Simulation summary

When GaScN2 (C2/m) is calculated with DFT (PBEsol), the unit cell volume is 249.0 Å³ and the number of atoms in the cell is 24.
We ran r2SCAN+SOC on YOs3B2 (P6/mmm) and found that its unit cell volume (6 atoms) is 79.93 Å³.
We ran B3LYP on TlHgCl3 (Pnma) (remark: it relaxed far from the starting structure) and found that its unit cell volume (Z = 4) is 710.8 Å³ and its volume per atom is 35.54 Å³.
We ran r2SCAN+D3(BJ) on TaGaSrSe₅ (C2/c, #15) and found that its unit cell volume is 840.0 Å³ and its number of atoms in the cell is 32.